Simulation summary

HgAl2Te4 (space group I-4) | r2SCAN+rVV10 | ΔEf: -0.46 eV atom⁻¹
Cu4Au3Al (space group #71) | r2SCAN | ΔEf: -0.14 eV atom⁻¹
Ba3MgGe2 (space group Ibam) | r2SCAN | ΔEf: -0.57 eV atom⁻¹
AgZnBi (space group #12) | r2SCAN+rVV10 | ΔEf: 0.08 eV atom⁻¹